We ran r2SCAN meta-GGA on cubic Y12Ga3O5 in Ia-3d, No. 230 and found that its atomic volume is 22.3 Å^3/atom.

We ran r2SCAN meta-GGA on monoclinic InGeF7 in P21, No. 4 and found that its EFG tensor eigenvalue V_zz for In is 7.32 ×10²¹ V/m², its In quadrupolar asymmetry parameter η_Q is 0.50, its magnitude of C_Q(In) is 137 MHz, its max. NQR freq. (In) is 22.3 MHz, its EFG tensor eigenvalue V_zz for Ge is -5.73 ×10²¹ V/m² and its Ge quadrupolar asymmetry parameter η_Q is 0.13.

We ran r2SCAN + spin-orbit coupling on tetragonal ScV2Ru3 in P4/mmm, No. 123 and found that its orbital moment μ_L of V for spins parallel to the c axis is -0.003 Bohr magnetons and its V orbital moment for magnetization along the a axis is -0.001 Bohr magnetons.

We ran r2SCAN meta-GGA on rhombohedral SrHf4(AsO4)6 in R-3, No. 148 and found that its 1D u_rms(Sr) at 298 K is 0.166 Å, its 1D u_rms(Hf) at 298 K is 0.074 Å, its 1D u_rms(As) at 298 K is 0.080 Å and its 1D u_rms(O) at 298 K is 0.125 Å.

We ran GGA-PBEsol on a (310)-oriented surface of tetragonal ZnZr8N4 in I4/m, No. 87 and found that its γ_surf is 1.82 J/m².

When K2PbI4 in C2/m is calculated with HSE06 hybrid DFT, the E_f is -1.30 eV per atom.

When NiCu2Al6 in I4/mmm is calculated with r2SCAN meta-GGA, the net magnetization is 0.00 Bohr magnetons per atom.

When a (110)-oriented surface of orthorhombic Ca4AgCuN2 in Amm2, No. 38 (5.7 Å thick film) is calculated with N12 (remark: doubtful: it includes the strain energy of another functional's geometry), the γ_surf is 0.92 J/m².

We ran r2SCAN + spin-orbit coupling on electrons as charge carriers in vacancy-ordered double perovskite rubidium hexabromotellurate in Fm-3m, No. 225 and found that its thermopower at 600 K for a doping level of 1e+18 cm⁻³ is -594 uV/K, its thermopower at 600 K for a doping level of 1e+19 cm⁻³ is -397 uV/K, its thermopower at 600 K for a doping level of 1e+20 cm⁻³ is -208 uV/K and its thermopower at 600 K for a doping level of 1e+21 cm⁻³ is -60 uV/K.

When monoclinic Cs2KCo3Se6 in C2/m, No. 12 is calculated with GGA-PBEsol (remark: doubtful), the electron effective mass is 0.30 m₀.

We ran r2SCAN+rVV10 on monoclinic NaAgBiBr5 in C2/c, No. 15 and found that its E_f is -0.92 eV per atom.

We ran r2SCAN meta-GGA on tetragonal Sc2Ni2Rh4C in I4/mmm, No. 139 and found that its Sc atomic magnetic moment μ(Sc) is -0.05 Bohr magnetons, its Ni atomic magnetic moment μ(Ni) is 0.41 Bohr magnetons and its Rh atomic magnetic moment μ(Rh) is 0.17 Bohr magnetons.